First-principles data

r²SCAN predicts that pyroxene NaGe$_{2}$VO$_{6}$ has a unit cell volume (Z = 4) of 462.0 Å³.
PET-OMat-S (machine-learned potential) predicts that RhCoAs$_{2}$ (P2$_{1}$/m) has a cell volume V (Z = 2) of 117.8 Å³.
PBEsol predicts that AlCd$_{2}$AgS$_{4}$ (Pmn2$_{1}$) has a unit cell volume (16 atoms) of 363.3 Å³.
r²SCAN gives lithium iron nitride (Pm) a volume of the unit cell of 163.4 Å³ and a number of formula units Z of 3.
r²SCAN predicts that BiMgVO5 (P21/c) has a volume of the conventional unit cell of 445.1 Å³ and a number of formula units Z of 4.
r²SCAN gives HfSiO4 (F-43m) a cell volume (24 atoms) of 548.1 Å³ and a volume per atom of 22.84 Å³.
PBEsol gives WMoO6 (P21) a cell volume of 223.1 Å³, a number of formula units Z of 2 and a volume per atom of 13.95 Å³.
PET-OMat-S (machine-learned potential) gives Au$_{5}$La (P6/mmm) a volume of the conventional unit cell (6 atoms) of 129.1 Å³.
optB88-vdW gives PtGe$_{3}$S$_{2}$Se$_{2}$ (Imm2) a conventional cell volume (Z = 2) of 331.3 Å³.
r2SCAN+rVV10 gives C$_{8}$H$_{7}$CuIN$_{3}$ (P$\bar{1}$) a volume of the unit cell of 444.4 Å³ and a number of atoms in the cell of 40.
r²SCAN predicts that Fe$_{2}$HfCeH$_{6}$ (R$\bar{3}$m) has a cell volume (hexagonal axes) of 282.3 Å³, a number of atoms in the cell of 30 and a volume per atom of 9.410 Å³.
r²SCAN gives Ni$_{3}$LiO$_{4}$ (I4/mmm) a unit cell volume of 137.3 Å³ and a number of atoms in the cell of 16.
PBEsol predicts that AuKSe (Cmcm) has a unit cell volume (Z = 4) of 350.0 Å³.
r2SCAN+rVV10 predicts that Ag2AlGeTe4 (Pmn21) has a unit cell volume (16 atoms) of 497.0 Å³.
PBEsol gives NbTaHf (I4mm) a cell volume (Z = 2) of 113.2 Å³.
r2SCAN+rVV10 predicts that InBa$_{2}$NaS$_{4}$ (Ama2) has a unit-cell volume of 829.4 Å³, a number of formula units Z of 4 and a volume per atom of 25.92 Å³.
r2SCAN+rVV10 predicts that In2Th3I14 (C2) has a unit cell volume (38 atoms) of 1557 Å³ and a volume per atom of 40.97 Å³.
SevenNet-l3i5+D3(BJ) (machine-learned potential) gives SnPbI4 (P2/m) a unit cell volume of 246.3 Å³ and a number of atoms in the cell of 6.
r²SCAN gives Sr2Ir3Ge (R-3m) a cell volume (hexagonal axes, 18 atoms) of 342.9 Å³.
AM05 gives SrO (Pm-3m) a conventional cell volume (Z = 1) of 29.45 Å³.
GFN1-xTB (tight binding) gives TiS2 (P-3m1) (remark: doubtful: it relaxed to a cell whose proportions differ from the given one's by over 8%) a unit cell volume (3 atoms) of 51.96 Å³.
r²SCAN predicts that Ir$_{2}$CaBaN$_{2}$ (P$\bar{4}$m2) has a cell volume of 111.2 Å³ and a number of atoms in the cell of 6.
PBE predicts that SnCaSc$_{2}$O$_{6}$ (R3) has a unit cell volume (hexagonal axes, Z = 3) of 384.5 Å³.
PBE predicts that MnNiCl4 (Cmmm) has a unit cell volume (Z = 2) of 248.9 Å³ and a volume per atom of 20.74 Å³.
GFN1-xTB (tight binding) gives SiGe (Pm) a volume of the unit cell of 184.8 Å³, a number of formula units Z of 4 and a volume per atom of 23.09 Å³.
r2SCAN+rVV10 gives YLa$_{5}$O$_{6}$Te$_{3}$ (Imm2) a volume of the conventional unit cell (Z = 2) of 648.3 Å³.
LDA gives CoIrVGe (P4mm) a conventional cell volume of 50.42 Å³ and a number of formula units Z of 1.
MS-B86bl gives V$_{3}$ZrP$_{2}$ (I4mm) a conventional cell volume (12 atoms) of 170.7 Å³ and a volume per atom of 14.23 Å³.
r²SCAN gives BiSnNi$_{3}$S$_{2}$ (R$\bar{3}$m) a unit-cell volume (hexagonal axes, Z = 3) of 358.9 Å³.
PET-OMat-S (machine-learned potential) gives Sn$_{2}$AgMgSr (I$\bar{4}$m2) a volume of the unit cell of 271.1 Å³, a number of formula units Z of 2 and a volume per atom of 27.11 Å³.
PBE predicts that ZnPtTaHf (P4mm) has a cell volume V of 69.55 Å³, a number of atoms in the cell of 4 and a volume per atom of 17.39 Å³.
PBE predicts that wurtzite GaN (P63mc) has a unit cell volume of 47.16 Å³ and a number of formula units Z of 2.